formula; space group; theory; remark; ΔHf [eV/atom]
L10 PdAg; P4/mmm; r2SCAN; -; -0.06
MgZnSi2P4; I-4; LAK; -; -0.48
Tl6HgBr8; R-3; r2SCAN+rVV10; -; -0.85
TiAuAl; F-43m; PBEsol; -; -0.46
Rb2Se5; C2/m; PBEsol; -; -0.60
strontium diazenide; Immm; r2SCAN; -; -0.56
KNiTiS3; P21/m; r2SCAN; -; -1.31
Ta2VFe3; R-3m; r2SCAN; -; -0.13
MgNiMnF6; P42nm; r2SCAN+U; -; -3.03
Na2BaSiSe4; I-42m; LDA; doubtful: it includes the strain energy of another functional's geometry; -1.16
SrNi4O8; R-3m; r2SCAN+U; -; -1.26
Cu2CoSiO5; C2/m; r2SCAN+U; -; -1.67
VCuCd2; P4/mmm; LDA; -; 0.28
CaMgSe2; P4/mmm; r2SCAN; -; -1.83
MgRh2Sb; Fm-3m; r2SCAN; -; -0.54
CsRbSc6In6(NO2)2F40; P-1; r2SCAN; -; -3.10